film of PtSe$_2$ (0001) (P$\bar{3}$m1) on AgGaTe$_2$ (101) (I$\bar{4}$2d) by r2SCAN+rVV10 → minimum atom–atom distance between film and substrate 2.83 Å, interface dipole potential step ΔV 0.07 eV
film of amorphous Ta$_{0.8}$Zr$_{0.2}$O$_{2.4}$ on GaN by r2SCAN with hybrid band edges (remark: a learned potential made the glass; this method failed a lab check: barrier for electrons) → conduction band offset (insulator minus the semiconductor) 1.315 eV
Li$_2$ZrSe$_3$ (C2/m) by DFT (r2SCAN) → formation enthalpy -1.54 eV/atom
ordered LaTe$_{0.25}$S$_{0.75}$ (P6$_3$/mmc) by hybrid DFT (HSE06) → calculated E$_g$^SOC 0.00 eV